Computed values

MPB, on r2SCAN with the gap of HSE06 predicts that CaSnF4 [P4/mmm] has a smallest distance between the centers of two waveguides for 450 nm light of 1206 nm.